Simulation summary

Within DFT (r2SCAN), Zr2Ni2In (P42/mnm) is found to have an interband ε2 (0.5 eV) of 46, an interband ε2 (0.75 eV) of 39, an interband ε2 (1 eV) of 32, an interband ε2 (1.25 eV) of 38, an interband ε2 (1.5 eV) of 24 and an interband ε2 (2 eV) of 25.